Q: What does r²SCAN give for orthorhombic La₃BiO₄Se₃ (space group Amm2)?
A: The net moment m per formula unit is 0.00 μ_B.